At the r2SCAN level, Al₃P₂As in Imm2 (+1.6% biaxial strain in the (001) plane) shows a longest Al bond length in the first coordination shell of 2.466 Å and an out-of-plane strain ε_⊥ for the (001) orientation of -1.579 %.